Computed values

Within HSE06 with spin–orbit coupling, electrons in NaAlGe (space group P4/nmm) is found to have a max. power factor/τ (T = 300 K) of 5.4 ×10¹⁰ W/(m K² s), a max. power factor/τ (T = 600 K) of 20 ×10¹⁰ W/(m K² s) and a max. power factor/τ (T = 900 K) of 40 ×10¹⁰ W/(m K² s).